Calculated properties

## AcMg2In2 in I4/mmm
DFT-r2SCAN results
electric field gradient V_zz at In: 2.87 ×10²¹ V/m²
EFG asymmetry parameter η at the In site: 0.00
absolute value of eQV_zz/h at the indium nucleus: 53.6 MHz
highest-frequency In NQR line: 8.93 MHz